We ran MACE-MPA-0 (machine-learned potential) on Sn2SiC (Cm) and found that its unit cell volume (16 atoms) is 322.4 Å³ and its volume per atom is 20.15 Å³.

We ran DFT (PBE) on Pb2FeTaO6 (P4/mmm) and found that its unit cell volume is 131.1 Å³, its number of atoms in the cell is 10 and its volume per atom is 13.11 Å³.

We ran PET-OMat-S (machine-learned potential) on Al₄Cu₅Ta (P4/mmm) and found that its unit cell volume (Z = 1) is 134.9 Å³.

When TiBe12 (I4/mmm) is calculated with optB88-vdW, the unit cell volume (26 atoms) is 220.7 Å³.

When TaP (P-6m2) is calculated with r2SCAN meta-GGA, the unit cell volume is 31.61 Å³, the number of formula units Z is 1 and the volume per atom is 15.80 Å³.

When NbTaO4 (Pmn21) is calculated with PET-MAD-S 1.6 (machine-learned potential), the unit cell volume is 141.3 Å³ and the number of atoms in the cell is 12.

We ran DFT (PBEsol) on AuRbTe (P6₃/mmc) and found that its unit cell volume is 197.4 Å³, its number of atoms in the cell is 6 and its volume per atom is 32.90 Å³.

We ran DFT (PBEsol) on O₃SrZr (R3c) and found that its unit cell volume (hexagonal axes) is 412.3 Å³ and its number of formula units Z is 6.

We ran r2SCAN+rVV10 on Ga₂Mg₂N (P3̄m1) and found that its unit cell volume is 78.20 Å³, its number of formula units Z is 1 and its volume per atom is 15.64 Å³.

We ran DFT (PBEsol) on Ag₄Sb₂Sr (R3̄m) and found that its unit cell volume (hexagonal axes) is 472.2 Å³, its number of formula units Z is 3 and its volume per atom is 22.48 Å³.

We ran r2SCAN+rVV10 on BaF₅Fe (P2₁2₁2₁) and found that its unit cell volume is 387.0 Å³, its number of formula units Z is 4 and its volume per atom is 13.82 Å³.

When FrHPt (Cmcm) is calculated with optB88-vdW, the unit cell volume is 324.0 Å³ and the number of atoms in the cell is 12.

We ran MACE-MPA-0 (machine-learned potential) on Ba₂MgO₆Se (Fm3̄m) and found that its unit cell volume (40 atoms) is 525.8 Å³.

We ran MACE-MPA-0+D3(BJ) (machine-learned potential) on PdSe2Br6 (P-1) and found that its unit cell volume (9 atoms) is 283.0 Å³.

When InGa2Al3P6 (Pm) is calculated with DFT (PBEsol), the unit cell volume is 253.2 Å³ and the number of formula units Z is 1.

We ran DFT-LDA on S₄VZr (P6̄m2) and found that its unit cell volume (Z = 1) is 109.8 Å³.